- Cr2VB2C (Cmmm): DFT-r2SCAN ρ_calc 6.08 g/cm³, energy above the convex hull of competing phases 13 meV atom⁻¹, cohesive energy 5.75 eV atom⁻¹, DOS(EF) 0.44 per eV per atom
- In2HgGeTe4 (I-42m): r²SCAN+rVV10 ρ_calc 6.96 g/cm³, cohesive energy 2.66 eV atom⁻¹, DOS(EF) 0.146 per eV per atom